Computed values

* RuCoO3 (R-3, #148): r2SCAN (remark: doubtful) density of states within about 0.2 eV of the Fermi level 0.282 states/eV per atom, spin polarisation near the Fermi level 96.93 %, largest spin moment on one atom 2.116 μB
* Ra2YMoO6 (Fm-3m): r²SCAN+rVV10 density of states within about 0.2 eV of the Fermi level 0.391 states/eV per atom